DFT results

According to r²SCAN, tetragonal Ti2FePdSb2 (I-42d, tetragonal) has a conventional cell volume (24 atoms) of 440.2 Å³.

According to r2SCAN+SOC, cubic Ba2ZrSnO6 (Fm-3m, cubic) has a conventional cell volume (Z = 4) of 578.2 Å³ and a volume per atom of 14.46 Å³.

According to GGA-PBE, tetragonal Ir2RhNiAl4 (P4mm, tetragonal) has a conventional cell volume (Z = 1) of 106.3 Å³ and a volume per atom of 13.29 Å³.

According to r²SCAN, monoclinic Ba2BiTaO6 has a conventional cell volume (20 atoms) of 315.4 Å³.

At the r²SCAN level, cubic BaF2 shows a conventional cell volume (Z = 4) of 241.3 Å³ and a volume per atom of 20.11 Å³.

According to r²SCAN, rhombohedral Hf2NbP2N (R3m, rhombohedral) has a conventional cell volume (hexagonal axes) of 271.4 Å³ and a number of formula units Z of 3.

At the HSE12s level, Y5C (C2/m) shows a conventional cell volume of 343.5 Å³ and a number of formula units Z of 2.

According to PET-MAD-S 1.6 (machine-learned potential), tetragonal Zr4PtIn2Ga (I4/mmm, tetragonal) has a conventional cell volume of 646.7 Å³ and a number of atoms in the cell of 32.